We ran r²SCAN+U on VO (Pmmn) and found that its ΔG(*OH) is -0.76 eV, its η_OER is 1.83 V and its ΔG_O* − ΔG_OH* is 0.06 eV.